According to r2SCAN, MoIrZn (space group #99) has a Mo 4d partial density of states at the Fermi level per eV per Mo atom of 0.68, an Ir 5d partial density of states at the Fermi level per eV per Ir atom of 0.29 and a Zn 3d partial density of states at the Fermi level per eV per Zn atom of 0.010.